First-principles data

1. CsKPbO3 in C2/c, monoclinic: r2SCAN meta-GGA computed least direct gap with spin-orbit coupling 1.83 eV
2. Hg6Ge2O7 in C2/m, monoclinic: r2SCAN meta-GGA computed least direct gap with spin-orbit coupling 2.17 eV
3. LiCu3HfS4 in P-43m: r2SCAN meta-GGA computed least direct gap with spin-orbit coupling 2.17 eV
4. PtSiAs in Pbca, orthorhombic: r2SCAN meta-GGA computed least direct gap with spin-orbit coupling 0.29 eV
5. TeO3 (tellurium(VI) oxide) in Pnma, orthorhombic: r2SCAN meta-GGA computed least direct gap with spin-orbit coupling 1.93 eV
6. TlCaIO6 in P-31c: r2SCAN meta-GGA computed least direct gap with spin-orbit coupling 2.24 eV
7. LaSnBr5 in P21/m, monoclinic: r2SCAN+rVV10 computed least direct gap with spin-orbit coupling 2.86 eV